[r2SCAN meta-GGA] orthorhombic La₂PtGe₃ [No. 44]: minimum optical phonon frequency ω_min at the Γ point (imaginary modes negative) = 30.97 cm^-1